cubic In7 La1 (Fm-3m, No. 225)
functional: r²SCAN
400–700 nm absorption cross section per volume of a sphere in water in the small-particle limit: 9.8 μm²/μm³
700–1350 nm absorption cross section per volume of a sphere in water in the small-particle limit: 2.3 μm²/μm³

Cs3Au2Br7 (I4/mmm)
functional: r2SCAN+rVV10
400–700 nm absorption cross section per volume of a sphere in water in the small-particle limit: 14 μm²/μm³
700–1350 nm absorption cross section per volume of a sphere in water in the small-particle limit: 27 μm²/μm³

monoclinic Ca2 Cu1 Pt2 (C2/c, No. 15)
functional: r²SCAN
400–700 nm absorption cross section per volume of a sphere in water in the small-particle limit: 19 μm²/μm³
700–1350 nm absorption cross section per volume of a sphere in water in the small-particle limit: 8.1 μm²/μm³

tetragonal Mn3 P1 (I-4, No. 82)
functional: r²SCAN
400–700 nm absorption cross section per volume of a sphere in water in the small-particle limit: 16 μm²/μm³
700–1350 nm absorption cross section per volume of a sphere in water in the small-particle limit: 4.8 μm²/μm³

orthorhombic Ge1 La3 Se2 (Immm, No. 71)
functional: r2SCAN+rVV10
400–700 nm absorption cross section per volume of a sphere in water in the small-particle limit: 15 μm²/μm³
700–1350 nm absorption cross section per volume of a sphere in water in the small-particle limit: 10 μm²/μm³

monoclinic Ca2 Ga1 Ge3 (Cm, No. 8)
functional: r²SCAN
400–700 nm absorption cross section per volume of a sphere in water in the small-particle limit: 12 μm²/μm³
700–1350 nm absorption cross section per volume of a sphere in water in the small-particle limit: 5.4 μm²/μm³

orthorhombic Al1 Au3 (Pmmn, No. 59)
functional: r²SCAN
400–700 nm absorption cross section per volume of a sphere in water in the small-particle limit: 21 μm²/μm³
700–1350 nm absorption cross section per volume of a sphere in water in the small-particle limit: 2.1 μm²/μm³

TaV8W3 (P3m1)
functional: r²SCAN
400–700 nm absorption cross section per volume of a sphere in water in the small-particle limit: 8.5 μm²/μm³
700–1350 nm absorption cross section per volume of a sphere in water in the small-particle limit: 2.9 μm²/μm³

orthorhombic As1 Zn1 Zr2 (Amm2, No. 38)
functional: r²SCAN
400–700 nm absorption cross section per volume of a sphere in water in the small-particle limit: 14 μm²/μm³
700–1350 nm absorption cross section per volume of a sphere in water in the small-particle limit: 6.0 μm²/μm³

Rh3InGa2 (P4/mmm)
functional: r²SCAN
400–700 nm absorption cross section per volume of a sphere in water in the small-particle limit: 17 μm²/μm³
700–1350 nm absorption cross section per volume of a sphere in water in the small-particle limit: 6.7 μm²/μm³

PaSc2Co2 (Immm)
functional: r²SCAN
400–700 nm absorption cross section per volume of a sphere in water in the small-particle limit: 11 μm²/μm³
700–1350 nm absorption cross section per volume of a sphere in water in the small-particle limit: 4.0 μm²/μm³

tetragonal Cu2 Mg9 Y1 (I4₁/amd, No. 141)
functional: r²SCAN
400–700 nm absorption cross section per volume of a sphere in water in the small-particle limit: 13 μm²/μm³
700–1350 nm absorption cross section per volume of a sphere in water in the small-particle limit: 2.8 μm²/μm³